tetragonal RbGa3 intermetallic in I-4m2, T = 300 K by DFT-r2SCAN → median mean free path (MFP) of heat-conducting phonons 26 nm, median phonon group velocity (heat-carrying modes) 2.1 km s⁻¹, median τ_ph (heat carriers) 11 ps